DFT results

α-cesium chloride (CsCl) (Pm-3m, no. 221) by LDA => average ε_∞ 3.170, directionally averaged linear coefficient of thermal expansion (CTE) at room temperature 36.66 ×10⁻⁶ K⁻¹, heat-capacity-weighted average of the mode Grüneisen parameters at room temperature 2.111, isobaric heat capacity at room temperature 52.38 J/(mol K), entropy at 298.15 K 95.92 J/(mol K), long-wavelength refractive index n_∞ averaged over polarisation directions 1.780 [measured: electronic permittivity = 2.63 (290 K), linear thermal expansion coefficient = 46.6 10⁻⁶/K (CsCl structure, 300 K, X-ray), Grüneisen parameter = 1.97 (expansion), heat capacity = 52.6 J/(mol K) (298 K), standard entropy = 101.2 J/(mol K) (cubic, 298 K), refractive index = 1.644 (at 538 nm)]